First-principles data

formula	space group	system	functional	cubic anharmonic force as a percentage of the harmonic force at classical thermal displacements	four-phonon percentage of the total scattering rate of heat-carrying phonons	coherence contribution to lattice thermal conductivity in percent
Ag2ZnSnTeS3	Cm	at 300 K	r2SCAN+rVV10	23	36	16